DFT results

| Crystal | Symmetry | Method | Result |
|---|---|---|---|
| trigonal CaInPuBr₆ (calcium indium plutonium bromide) | P-31c, no. 163 | r²SCAN+U | absolute local spin moment on Pu including SOC 4.65 Bohr magnetons; total spin moment (SOC included) 4.86 μB per formula unit |
| orthorhombic P2 Se7 Zr1 | Fddd, no. 70 | r²SCAN+rVV10 | me* (DOS) 2.5 m₀; conduction-band effective DOS at 300 K 1e+20 per cm³; CB1–CB2 separation 0.00 eV; mh* 1.4 m₀; hole density-of-states effective mass 1.8 m₀; effective density of states at the valence band edge at 300 K 6.3e+19 per cm³ |